Simulation summary

| formula | symmetry | functional | result |
|---|---|---|---|
| Janus SnSSe | - | vdW-DF-cx | cell volume 74.47 Å³; number of formula units Z 1; volume per atom 24.82 Å³ |
| TaTe₂ | P6₃/mmc | vdW-DF-C09 | cell volume 159.4 Å³; number of atoms in the cell 6; volume per atom 26.56 Å³ |
| TiPdSi | F4̄3m | PET-OMat-S (machine-learned potential) | cell volume (12 atoms) 202.6 Å³; volume per atom 16.89 Å³ |
| Sn₄S₇Se | Cm | HSE06+D3(BJ) | cell volume 533.9 Å³; number of formula units Z 2 |
| W₂MoO₉ | Cmmm | DFT-PBE | cell volume (24 atoms) 364.1 Å³ |
| Sn₃SiO₈ | Cmmm | DFT-PBE | cell volume (24 atoms) 276.0 Å³ |
| GaRhF6 | R-3 | rev-vdW-DF2 | cell volume (hexagonal axes) 279.0 Å³; number of formula units Z 3 |
| Cs₂CaHgSb₂ | Ibam | r2SCAN+rVV10 | cell volume 934.8 Å³; number of formula units Z 4 |